Pd₈Al₂₁ in which gold replaces 8 of 16 palladium atoms by r²SCAN (remark: it fails the test of stability) → volume change on forming from the elements 0.347 %, heat of formation -0.409 eV/atom, energy above competing phases 0.072 eV/atom